Simulation summary

calcium indium gallium telluride Ca2In3GaTe8 (No. 6), ε_biax = +3.6% in the (010) plane; PET-OMat-S (machine-learned potential); lowest q = 0 optical phonon frequency ν_opt (minus sign if imaginary) 21.20 1/cm